DFT results

PBE gives SeSn [No. 216] a unit cell volume of 309.6 Å³ and a number of atoms in the cell of 8.
PBEsol predicts that HfO$_4$Si [No. 141] has a cell volume V (24 atoms) of 258.5 Å³ and a volume per atom of 10.77 Å³.
r²SCAN gives AgIr$_3$Sb$_4$Sr$_2$ [No. 115] a volume of the conventional unit cell (Z = 1) of 229.5 Å³.
PBEsol gives C$_2$SiTa$_2$V [No. 107] a cell volume (12 atoms) of 153.2 Å³.
PBEsol gives LiNbO$_2$ [No. 187] a unit-cell volume (16 atoms) of 158.3 Å³.
SevenNet-0 (machine-learned potential) gives HfO$_4$V [No. 109] a cell volume V of 279.2 Å³ and a number of formula units Z of 4.
PBE gives N$_2$RuZr [No. 166] a unit-cell volume (hexagonal axes) of 128.3 Å³ and a number of atoms in the cell of 12.
r²SCAN predicts that CaNb$_2$O$_8$Th [No. 5] has a volume of the unit cell of 313.0 Å³ and a number of atoms in the cell of 24.
PBEsol gives IrSiZr [No. 62] a volume of the unit cell of 189.6 Å³ and a number of formula units Z of 4.
r2SCAN+rVV10 predicts that Al4BiSb3 [P-43m] has a cell volume of 238.5 Å³ and a number of atoms in the cell of 8.
PBEsol predicts that C$_6$MoNb$_2$TaTi$_2$ [No. 5] has a volume of the unit cell of 251.5 Å³, a number of atoms in the cell of 24 and a volume per atom of 10.48 Å³.
PET-OMAD-S (machine-learned potential) predicts that Ti2VMoSi4 [Pmm2] (remark: doubtful: it relaxed to a cell whose proportions differ from the given one's by over 8%) has a cell volume of 111.8 Å³ and a number of atoms in the cell of 8.
PET-OMAD-S (machine-learned potential) predicts that SnSrZn [No. 194] has a cell volume V (Z = 2) of 162.3 Å³ and a volume per atom of 27.05 Å³.
LDA gives CrGa$_4$ [No. 229] a conventional cell volume (Z = 2) of 169.0 Å³ and a volume per atom of 16.90 Å³.
r²SCAN gives La$_2$NiRu [No. 38] a unit cell volume of 184.8 Å³, a number of formula units Z of 2 and a volume per atom of 23.10 Å³.
r2SCAN+rVV10 predicts that C$_{16}$H$_{14}$N$_4$O [No. 4] has a cell volume (Z = 2) of 662.9 Å³.
rigid-ion Morse (force field) gives Cr$_2$O$_3$ [No. 167] a conventional cell volume (hexagonal axes) of 294.6 Å³ and a number of atoms in the cell of 30.
LDA predicts that VTa2B2 [P4/mbm] has a unit-cell volume of 112.8 Å³ and a number of formula units Z of 2.
SevenNet-0 (machine-learned potential) predicts that Ba$_4$HfO$_6$ [No. 167] has a volume of the conventional unit cell (hexagonal axes, 66 atoms) of 1256 Å³.
r2SCAN+rVV10 predicts that GeO$_3$Zn [No. 62] has a unit cell volume of 183.8 Å³ and a number of formula units Z of 4.
r²SCAN gives CdGa$_2$O$_6$Sn [No. 146] a unit cell volume (hexagonal axes) of 332.4 Å³ and a number of atoms in the cell of 30.
optB88-vdW predicts that AlBP2 [C2/m] has a cell volume of 238.5 Å³, a number of atoms in the cell of 16 and a volume per atom of 14.91 Å³.
PBEsol gives Co$_8$V$_5$ [No. 166] a volume of the unit cell (hexagonal axes) of 436.9 Å³, a number of atoms in the cell of 39 and a volume per atom of 11.20 Å³.
r²SCAN predicts that AlCu$_2$La [No. 166] has a unit cell volume (hexagonal axes) of 238.1 Å³, a number of formula units Z of 3 and a volume per atom of 19.84 Å³.
GFN1-xTB (tight binding) predicts that Si$_2$Sn$_3$ [No. 160] has a conventional cell volume (hexagonal axes) of 860.1 Å³ and a number of formula units Z of 6.
optPBE-vdW gives Cu2Al2Se3S [Pm] a volume of the unit cell of 209.7 Å³ and a number of formula units Z of 1.
PET-OMat-S (machine-learned potential) gives CSiSn$_2$ [No. 160] a volume of the conventional unit cell (hexagonal axes) of 262.0 Å³ and a number of formula units Z of 3.
r2SCAN+rVV10 predicts that BaNb$_2$Se$_6$W [No. 155] has a volume of the unit cell (hexagonal axes) of 756.9 Å³ and a number of formula units Z of 3.
r²SCAN gives Y3AsO6 [Cmc21] a cell volume (Z = 4) of 566.8 Å³ and a volume per atom of 14.17 Å³.
r2SCAN+D4 predicts that Cl$_2$Ho$_4$O$_5$ [No. 166] has a cell volume V (hexagonal axes, Z = 3) of 534.6 Å³.
r²SCAN predicts that CGeV$_2$ [No. 160] has a unit cell volume (hexagonal axes, 12 atoms) of 140.3 Å³.
r2SCAN+D4 gives α-B$_3$BiO$_6$ a cell volume V of 219.8 Å³ and a number of atoms in the cell of 20.